Calculated properties

r²SCAN predicts that YNi₂Zn₉ [I4₁/amd] has an elastic shear modulus of 40.6 GPa, an E-modulus of 109 GPa, a Poisson ratio (ν) of 0.34, a crystallographic density Dx of 7.61 g cm⁻³, a hydrostatic bulk modulus of 110 GPa and an elastic anisotropy (universal index) of 0.51. GGA-PBEsol predicts that GaBiO₄ [Cmmm] (+4.5% shear strain between [100] and [001]) has a strain energy of 4.322 meV/atom and a shearing stress of 2.594 GPa.